Computed values

Q: What does PBEsol give for Ba3SiS4O (R3m, No. 160) (fixed Ba3GeS4O cell) (remark: without LO-TO splitting)?
A: The top optical phonon is 850 cm⁻¹.